Computed values

With r2SCAN, we obtain for triclinic ZrTiO4 (zirconium titanate) [P1] a largest component of the Pockels tensor of 4.00 pm/V, a maximum electro-optic figure of merit n³r of 47.0 pm/V and a highest n³r normalized by the relative permittivity in the field direction of 1.90 pm/V.

With r2SCAN, we obtain for rhombohedral zinc scandium gallium oxide ZnScGaO4 [R3m] a largest component of the Pockels tensor of 1.50 pm/V, a maximum electro-optic figure of merit n³r of 11.8 pm/V and a highest n³r normalized by the relative permittivity in the field direction of 0.72 pm/V.